DFT results

| formula | space group | system | theory | remark | result | experimental value |
|---|---|---|---|---|---|---|
| Ca2ZnP2 | Cmc21 | - | r²SCAN | - | mean Bader charge (Ca) 1.43 e; mean Bader charge (Zn) 0.44 e; mean Bader charge (P) -1.65 e | - |
| non-crystalline Ge–Pb–O (28.6 at.% Ge, 7.1 at.% Pb and 64.3 at.% O) | - | - | r2SCAN+rVV10 | a learned potential made the glass | density 4.997 g/cm³; Young's modulus 46.3 GPa; mean coordination of the cations 4.38; mean bond length 1.937 Å; formation energy -1.69 eV/atom | - |
| USb | R-3m | - | r2SCAN+rVV10 | metallic, and in good metals electrons carry most of the heat | bulk over shear modulus 1.83; longitudinal sound speed 3.35 km/s; transverse sound speed 1.89 km/s; mean sound speed 2.10 km/s; Debye temperature 199 K; minimum lattice thermal conductivity 0.40 W/(m K) | - |
| RbBiTe2 | R-3m | - | r2SCAN+rVV10 shifted to the HSE06 gap | - | refractive index at long wavelengths 3.28; electronic permittivity 10.7; refractive index at 589 nm 4.65; birefringence at long wavelengths 0.422; birefringence at 589 nm 1.362; onset of direct absorption at 1 per μm 1.87 eV | - |
| D8m pentavanadium trisilicide | - | - | r²SCAN | - | density 5.48 g/cm³; energy above competing phases -74 meV/atom; cohesive energy 5.28 eV/atom; states at Fermi level 0.58 per eV per atom | density = 5.321 g/cm³ (X-ray) |
| LaMg₅Y₂ | No. 139 | - | r²SCAN | - | site moments (La) -0.05 μB; site moments (Y) 0.13 μB | - |
| CaP₂Pt₂Y | No. 164 | - | r²SCAN | - | shear modulus 48.4 GPa; Young's modulus 127 GPa; Poisson ratio 0.32; density 8.26 g/cm³; hydrostatic bulk modulus 106 GPa; universal anisotropy index 0.52 | - |
| Mg₁₄NiO₁₆V | No. 123 | at 300 kelvin | r2SCAN+U | - | frequency below which heat is carried in 100 nm grains (50%) 178 cm-1; frequency below which heat is carried in 100 nm grains (90%) 385 cm-1 | - |
| KF·2H2O | Pmc21 | F vacancy | HSE06 | - | transition level above valence band (+1/-1) 5.74 eV; transition level below conduction band (+1/-1) 1.53 eV | - |
| Cu₂GeHgS₃Se | No. 8 | magnesium on the copper site | HSE06 | further charges may be stable | transition level above valence band (+1/0) 0.94 eV; transition level below conduction band (+1/0) 0.00 eV | - |
| As₀.₅Ga₁.₅O₃ | No. 12 | random solid solution | r²SCAN | The cell didn't keep the structure that is given, since its atoms moved up to 1.1 Å from their sites, so its values are those of a distorted form | formation energy -1.75 eV/atom | - |
| Cl₆InNa₃ | No. 148 | neutral sodium vacancy (site 2 of 2), 30-atom simulation cell | r²SCAN | - | net spin moment of the cell 1 μB; largest spin moment on one atom 0.143 μB | - |
| K2PtCl4 | P4/mmm | - | r2SCAN+rVV10 | - | shear modulus 10.3 GPa; Young's modulus 25.9 GPa; Poisson ratio 0.25; density 3.52 g/cm³; hydrostatic bulk modulus 17.4 GPa; universal anisotropy index 0.25 | density = 3.38 g/cm³ |
| CaO₆PdSe | No. 149 | at 600 kelvin | r²SCAN | - | lattice thermal conductivity (a) 9.3 W/(m K); lattice thermal conductivity (b) 9.3 W/(m K); lattice thermal conductivity (c) 3.0 W/(m K) | - |
| hexagonal zinc monoselenide | - | (101̄0) biaxial strain, ε = -3% | GGA-PBEsol | - | lowest optical phonon at the zone centre (negative if imaginary) 39.72 cm⁻¹; mean electronic relative permittivity 7.211; long-wavelength refractive index (mean over directions) 2.685 | unstrained ZnSe (F-43m): electronic permittivity = 6.1 (300 K), refractive index = 2.4 (at 2500 nm) |
| GaMo₄S₈ | No. 216 | - | r2SCAN0 | - | formation energy -0.98 eV/atom | - |